Simulation summary

Al2Ga (space group P4/nmm, no. 129) was studied in r²SCAN+rVV10, where its crystallographic density Dx equals 4.20 g/cm3, its energy above the lowest-energy combination of other phases equals 53 meV/atom, its crystal binding energy relative to isolated atoms equals 3.45 eV per atom and its DOS(EF) equals 0.36 per eV per atom.